Simulation summary

According to HSE06, monoclinic Ag4AlGa3Te8 (space group C2) has an average Te-site bond length (4 nearest neighbors) of 2.719 Å.